formula, space group, case, functional, result
monoclinic Se8SnTaZr2, "Pm, #6", "two-dimensional crystal, 1 layer thick", rVV10, cleavage energy 0.4 J/m2
orthorhombic H2LiNSr2, "Pnma, #62", n-type conduction, HSE06+SOC, Seebeck coefficient at 300 K (doping 1e+18 per cm³) -636 μV/K; Seebeck coefficient at 300 K (doping 1e+19 per cm³) -438 μV/K; Seebeck coefficient at 300 K (doping 1e+20 per cm³) -243 μV/K; Seebeck coefficient at 300 K (doping 1e+21 per cm³) -83 μV/K
Er2Mo3Si4, P21/c, -, DFT (r2SCAN), formation energy -0.7 eV/atom
hexagonal LuO3Y, "P63/mmc, #194", -, hybrid DFT (HSE06), birefringence at 193 nm on HSE06's bands 0.107; refractive index at 193 nm on HSE06's bands 2.29